Computed values

Task: estimate the r2SCAN+rVV10 result for In7AlP8 in F-43m, No. 216 (600 K).
Answer: cubic forces at classical thermal displacements percent of harmonic 25 and four phonon percent of heat carrying phonons scattering 29

Task: estimate the rev-vdW-DF2 result for AgCuGa4 in P4/mmm, No. 123.
Answer: density of states within about 0.4 eV of the Fermi level 0.322 states/eV per atom

Q: What does r²SCAN give for GdAl in Pbcm (remark: the magnetic order is undecided)?
A: The largest atomic moment is 7.34 μB, the magnetisation is 1.85 T, the size of the spin polarisation at Fermi level is 32 % and the lead of parallel spins over the best other order is 3 meV per magnetic atom.

Q: What does r2SCAN+rVV10 with HSE06 band edges give for a bilayer with In2Se3-oct on top of MoO3 (remark: unreliable, as it has next to no gap; this method failed a lab check: barrier for holes)?
A: The hole barrier from the lower sheet into the upper is -2.539 eV.

Q: What does GGA-PBEsol give for Na2RhSbSe4 in P21/m (2 + 2 superlattice)?
A: The volume is 23 Å³ per atom.

Q: What does r2SCAN+rVV10 give for CsKPuBr6 in P-31c?
A: The volume is 42 Å³ per atom.

Q: What does r2SCAN+U give for CrP2O6 in C2/c, No. 15?
A: The distance to the next valence band of its spin is 1.19 eV.

Task: estimate the MVS result for W2Co3Ni3 in R32 (+0.75% biaxial strain in the (0001) plane).
Answer: calculated band gap 0.0 eV

Task: estimate the PBEsol+SOC result for Sr2CoGe in R3m.
Answer: volume 30 Å³ per atom

Task: estimate the r2SCAN with HSE06 band edges result for a Ga monovacancy (V_Ga) in GaPSeS3 in P1, No. 1 (Δμ at the growth limit of lowest defect ΔH_f) (remark: further charges may be stable).
Answer: formation energy with Fermi level at valence band top (charge +3) 0.63 eV, formation energy with Fermi level at valence band top (charge +2) 1.01 eV, formation energy with Fermi level at valence band top (charge +1) 1.16 eV, formation energy with Fermi level at valence band top (charge 0) 2.18 eV, formation energy with Fermi level at valence band top (charge -1) 3.15 eV and formation energy with Fermi level at valence band top (charge -2) 5.17 eV

Q: What does r2SCAN with HSE06 band edges give for a Sc substitutional on Ca (Sc_Ca) in calcium fluoride in Pnma, No. 62 (Δμ at the growth limit of lowest defect ΔH_f)?
A: The formation energy with Fermi level at valence band top (charge +1) is -6.70 eV, the formation energy with Fermi level at valence band top (charge 0) is 1.15 eV, the formation energy with Fermi level at valence band top (charge -1) is 10.45 eV, the formation energy with Fermi level at valence band top (charge -2) is 20.36 eV and the formation energy with Fermi level at valence band top (charge -3) is 30.45 eV.

Task: estimate the r²SCAN result for HfPd12Sn3 in P4/mmm, No. 123 (remark: metallic, and in good metals electrons carry most of the heat).
Answer: bulk over shear modulus 2.51, longitudinal sound speed 4.73 km/s, transverse sound speed 2.41 km/s, mean sound speed 2.70 km/s, Debye temperature 320 K and minimum lattice thermal conductivity 0.84 W/(m K)

Task: estimate the HSE06 with spin–orbit coupling result for electrons in SiTe2 in P21/c.
Answer: Seebeck coefficient at 900 K (doping 1e+18 per cm³) -605 μV/K, Seebeck coefficient at 900 K (doping 1e+19 per cm³) -410 μV/K, Seebeck coefficient at 900 K (doping 1e+20 per cm³) -221 μV/K and Seebeck coefficient at 900 K (doping 1e+21 per cm³) -78 μV/K

Task: estimate the r²SCAN result for Ce2N2Se in P-3m1, No. 164.
Answer: electrons per atom (filled shells, Ce 5d) 1.9, band centre from the valence band top (filled shells, Ce 5d) -2.64 eV, electrons per atom (filled shells, Ce 4f) 0.9, band centre from the valence band top (filled shells, Ce 4f) -0.99 eV, electrons per atom (filled shells, N 2p) 3.7 and band centre from the valence band top (filled shells, N 2p) -1.65 eV

Task: estimate the r2SCAN+rVV10 result for the (11-20) face of Cu2SbI2 in R3m, No. 160.
Answer: surface energy 0.4 J/m²

Task: estimate the HSE result for the (010) face of AgHfF5 in Immm, No. 71 (top layer F, then AgHfF3, from the bulk band edges).
Answer: surface electron affinity 3.6 eV

Q: What does r2SCAN with spin–orbit coupling give for conduction-band electrons in MgHfF6 in R-3, No. 148 (remark: The electrons are so heavy that they may hop rather than move in bands, which the calculation assumes)?
A: The Seebeck coefficient at 900 K (doping 1e+18 per cm³) is -951 μV/K, the Seebeck coefficient at 900 K (doping 1e+19 per cm³) is -754 μV/K, the Seebeck coefficient at 900 K (doping 1e+20 per cm³) is -556 μV/K and the Seebeck coefficient at 900 K (doping 1e+21 per cm³) is -358 μV/K.

Q: What does r²SCAN give for CaGdO2 in R-3m?
A: The bulk modulus is 135 GPa.

Task: estimate the r²SCAN result for tricopper silicide in C2/m, No. 12.
Answer: states at the Fermi level 0.24 per eV per atom

Q: What does r2SCAN+rVV10 give for TiN(001) in contact with CaF2(111) (fluorite type) (remark: this method failed a lab check: a work of adhesion's change between two substrates)?
A: The work of separation is 0.460 J/m², the work of adhesion (at most twice the metal's surface energy) is 0.459 J/m² and the contact angle is 138 degrees.

Q: What does r²SCAN give for Ca8Al2Si in Immm?
A: The plasma frequency is 1.70 eV, the rms Fermi velocity is 3.19 ×10⁵ m/s, the resistivity times mean free path is 57.3 ×10⁻¹⁶ Ω m², the lowest plasma frequency is 1.39 eV, the highest plasma frequency is 1.90 eV and the resistivity times mean free path along best axis is 45.8 ×10⁻¹⁶ Ω m².

Task: estimate the r2SCAN+rVV10 result for C12H9N3O2S in P-1.
Answer: distance to the next valence band 0.00 eV

Q: What does r²SCAN give for iridium sesquisulfide in Pbcn, No. 60?
A: The shear modulus is 107 GPa, the Young's modulus is 270 GPa, the Poisson ratio is 0.26, the density is 10.1 g/cm³, the hydrostatic bulk modulus is 191 GPa and the universal anisotropy index is 0.19.
Experimentally, Ir2S3 (Pbcn) has a density of 10.2 g/cm³.

Task: estimate the r2SCAN+U+rVV10 result for CsTi2Cl7 in P2/c, No. 13.
Answer: rms displacement along one axis at 0 K (Cs) 0.051 Å, rms displacement along one axis at 0 K (Ti) 0.048 Å and rms displacement along one axis at 0 K (Cl) 0.061 Å

Q: What does r²SCAN give for Y3Ga4 in Cmcm, No. 63?
A: The colour CIELAB (L*) is 73, the colour CIELAB (a*) is 1, the colour CIELAB (b*) is 0.00 and the colour CIELAB (C*) is 1.

Q: What does r2SCAN+rVV10 give for tetragonal Nb3B2(110) deposited on trigonal V6C5(0001)?
A: The work of separation is 5.14 J/m², the shortest distance across is 2.09 Å and the contact potential is -0.714 eV.

Q: What does HSE06+BSE give for ScSbF6 in C2/m, No. 12 (lattice fixed to that of InSbF6)?
A: The binding energy of the lowest direct exciton is 0.966 eV, the energy of the lowest bright exciton is 4.699 eV and the refractive index at 589 nm with excitons is 1.743.

Q: What does r²SCAN give for a neutral Si-on-Fe antisite defect (Si_Fe) in ScFe4Si2 in P42/mnm, No. 136 (periodic cell with 28 atoms) (remark: doubtful)?
A: The density of states within about 0.4 eV of the Fermi level is 0.639 states/eV per atom, the spin polarisation near the Fermi level is -6.47 %, the net spin moment of the cell is 21.86 μB and the largest spin moment on one atom is 2.034 μB.

Task: estimate the r2SCAN+rVV10 with HSE06 band edges result for a film of cubic Mo3Ga(111) on trigonal HfS2(0001) (remark: this method failed a lab check: a barrier's change between two metals on one substrate).
Answer: electron barrier 0.24 eV and hole barrier 1.61 eV

Q: What does r²SCAN give for Mg2Pt in I4/mcm, No. 140?
A: The absorption of a small sphere in water (400 to 700 nm) is 27 μm²/μm³ and the absorption of a small sphere in water (700 to 1350 nm) is 5.9 μm²/μm³.

Task: estimate the HSE result for a S substitutional on N paired with interstitial N (S_N–N_i) in gallium(III) nitride (remark: shallow levels aren't counted).
Answer: lowest stable charge 0 e

Q: What does r²SCAN give for MoMn2P12 in C2/c, No. 15?
A: The elastic constant (C11) is 291 GPa, the elastic constant (C12) is 67.1 GPa, the elastic constant (C13) is 79.7 GPa, the elastic constant (C22) is 358 GPa, the elastic constant (C23) is 43.5 GPa and the elastic constant (C33) is 316 GPa.